Computed values

Crystal, Symmetry, Method, Volumetric mass density [g cm⁻³], Energy relative to competing phases [meV/atom], Atomization energy per atom [eV/atom], Density of states at the Fermi level [per eV per atom]
trigonal Al₂WCN₂, P3m1, DFT (r2SCAN), 7.33, 344, 6.19, 0.20